Task: estimate the rVV10 result for tetragonal FePdP [P4/nmm, No. 129].
Answer: cell volume V 79.23 Å³, number of atoms in the cell 6 and volume per atom 13.20 Å³

Q: What does r2SCAN+rVV10 give for Sc3Hf2N5 [I4/mmm]?
A: The volume of the unit cell (20 atoms) is 226.6 Å³.

Q: What does HSE06 give for triclinic CaCrP₂O₇ [P1̄, No. 2]?
A: The unit cell volume is 273.2 Å³ and the number of formula units Z is 2.

Task: estimate the r2SCAN result for tetragonal Fe₃Al₂O₂N [I4̄m2, No. 119].
Answer: cell volume V (16 atoms) 180.6 Å³

Q: What does PBE give for monoclinic Ag₅Ti₂F₁₃ [C2/m, No. 12]?
A: The volume of the conventional unit cell (40 atoms) is 579.6 Å³ and the volume per atom is 14.49 Å³.

Q: What does r2SCAN+U give for triclinic Fe₄Si₅O₅(PO₄)(P₂O₇)₅ [P1, No. 1]?
A: The unit cell volume (Z = 1) is 791.7 Å³.

Q: What does r2SCAN give for ScBeSi [I41md]?
A: The conventional cell volume (Z = 4) is 181.7 Å³.

Q: What does PET-MAD-S 1.6+D3(BJ) (machine-learned potential) give for cubic barium chloride [Fm3̄m, No. 225]?
A: The volume of the unit cell is 388.9 Å³, the number of atoms in the cell is 12 and the volume per atom is 32.41 Å³.

Task: estimate the r2SCAN result for Mn [P4132].
Answer: volume of the conventional unit cell (20 atoms) 285.6 Å³

Task: estimate the r2SCAN+D3(BJ) result for InAl3S4 [P63mc].
Answer: unit-cell volume 362.8 Å³ and number of formula units Z 2

Task: estimate the r2SCAN+D4 result for monoclinic Bi₄SI₂ [C2/m, No. 12].
Answer: volume of the conventional unit cell 514.1 Å³, number of formula units Z 2 and volume per atom 36.72 Å³

Q: What does HSE06 give for cubic YPb₃ [Pm3̄m, No. 221]?
A: The unit cell volume is 114.7 Å³, the number of formula units Z is 1 and the volume per atom is 28.66 Å³.